Task: estimate the DFT (r2SCAN) result for Ir3LuSi2 (#191).
Answer: volume of the unit cell (6 atoms) 95.34 Å³

Q: What does DFT (r2SCAN) give for antifluorite beryllium carbide?
A: The unit cell volume (12 atoms) is 81.00 Å³.

Q: What does DFT (PBEsol) give for shandite-type Sn2Co3S2?
A: The cell volume V (hexagonal axes, Z = 3) is 315.0 Å³.

Task: estimate the r²SCAN+rVV10 result for V2NbWTe8 (Pmm2).
Answer: volume of the unit cell 315.0 Å³ and number of formula units Z 1

Q: What does HSEsol give for Bi2SrO6 (#162)?
A: The unit-cell volume (9 atoms) is 139.5 Å³.

Q: What does DFT (PBEsol) give for Nb2Cu4TlKS8 (#6)?
A: The unit cell volume (Z = 1) is 359.8 Å³ and the volume per atom is 22.49 Å³.

Q: What does DFT (r2SCAN) give for NiCoSiP (#129)?
A: The unit cell volume is 89.20 Å³ and the number of formula units Z is 2.

Q: What does PET-MAD-S 1.6 (machine-learned potential) give for Tl4LiBr3I2 (#12)?
A: The cell volume V is 734.0 Å³ and the number of formula units Z is 2.

Q: What does HSEsol give for RhZrZn (#129)?
A: The unit cell volume is 95.68 Å³ and the number of formula units Z is 2.

Q: What does DFT (r2SCAN) give for MnSb3 (#62)?
A: The conventional cell volume (Z = 4) is 442.7 Å³ and the volume per atom is 27.67 Å³.

Task: estimate the DFT (PBEsol) result for In4PAs3 (Amm2).
Answer: volume of the conventional unit cell 440.4 Å³ and number of formula units Z 2

Task: estimate the DFT (r2SCAN) result for MgY2GeO6 (#26).
Answer: unit cell volume 250.4 Å³ and number of formula units Z 2